compound & method & remark & relative formation volume [%] & Δ$_{f}$H [eV/atom] & energy above competing phases [eV/atom] \\
\hline
Pt13In9 with Ga on 4 of 9 In sites & DFT (r2SCAN) & - & -9.28 & -0.554 & 0.048 \\
Co$_{3}$Sn$_{2}$ alloyed with Zn at 3 of 8 Sn positions & DFT (r2SCAN) & it fails the test of stability & -6.11 & 0.0748 & 0.093 \\